First-principles data

AgGaTeS [Cc]
functional: r²SCAN and r²SCAN+rVV10
remark: signs depend on the cell's orientation
purely electronic Pockels coefficient r42: -3.89 pm/V
purely electronic Pockels coefficient r51: 3.50 pm/V
purely electronic Pockels coefficient r23: -3.82 pm/V
purely electronic Pockels coefficient r13: 3.44 pm/V
purely electronic Pockels coefficient r53: 2.19 pm/V
purely electronic Pockels coefficient r31: 2.07 pm/V

a-SiO2-MgO-Al2O3 (molar ratio 57:35.5:7.5)
functional: a learned potential
mass density (ρ): 2.533 g/cm3
atomic density: 75.869 atoms/nm³
average cation CN: 4.267

orthorhombic Cs2CaInSb2 [Ibam, orthorhombic]
functional: r²SCAN+rVV10
avg. Bader charge (Cs): 0.68 e
avg. Bader charge (Ca): 1.35 e
avg. Bader charge (In): 0.21 e
avg. Bader charge (Sb): -1.46 e

AgAlSiTe4 [I-4]
functional: r²SCAN
Kurtz–Perry effective second-harmonic generation coefficient dKP: 67.5 pm/V
maximum second-order NLO coefficient d for co-polarized fundamental and SH waves: 92.3 pm/V
Miller coefficient: 0.149 pm/V

monoclinic BaSrMgSi2O7 [P2_1, monoclinic], aluminum substituting for silicon, at (0.46, 0.2, 0.88), Wyckoff 2a
functional: r²SCAN with HSE06 band edges
ZPL (e⁻ capture at q = 0): 4.30 eV
reorganization energy for electron capture by the q = 0 defect: 1.34 eV
average phonon energy ⟨ħω⟩ for electron trapping at a defect of charge 0: 59 meV
Huang–Rhys factor S (lower bound, electron capture, q = 0): 22.6
classical nonradiative multiphonon (NMP) barrier for electron capture in charge state 0: 1.64 eV
luminescence band maximum for radiative capture of an electron by the defect with charge 0: 2.96 eV

tetragonal Ba2LaUO6 [I4/m, tetragonal]
functional: r²SCAN+U
me* (∥ ab): 3.4 mₑ
electron mass parallel to the c-axis: 2.6 mₑ

orthorhombic Ca2PdZn2 [Immm, orthorhombic]
functional: r²SCAN
cell volume per atom: 22 A^3/atom

tetragonal Sc4Mn [I4/m, tetragonal], spin-paired calculation
functional: r²SCAN
cell volume per atom: 21 A^3/atom

triclinic Mg2MnAsO6 [P1, triclinic]
functional: r²SCAN+U
hole effective mass at 10° from the normal to the ac plane: 4.7 mₑ
mh* at 10° from [101]: 34 mₑ
mh* at 16° from [10−1]: 44 mₑ

trigonal Zr2NF2 [P-3m1, trigonal]
functional: r²SCAN
calculated density: 5.94 g/cm3
formation energy with respect to competing phases: 136 meV per atom
cohesive energy of the solid: 6.28 eV/atom
DOS(EF): 0.20 per eV per atom

monoclinic NH4FePO4·H2O [Pc, monoclinic]
functional: r²SCAN+U+rVV10 and HSE06
ε∞: 2.62
ionic dielectric constant: 4.64
index of refraction (n): 1.62
Δn: 0.050
reflectivity below the band gap: 0.056
electronic polarizability volume: 9.88 Å³ per formula unit

β-Ge3N4 [P63/m]
functional: HSE06
calculated minimum direct band gap: 3.74 eV
calculated SOC-corrected band gap: 3.74 eV
calculated density: 5.29 g/cm3
formation energy with respect to competing phases: -87 meV per atom
lab value: Ge3N4 (hexagonal): density 5.25 g/cm³ (powder, 298 K)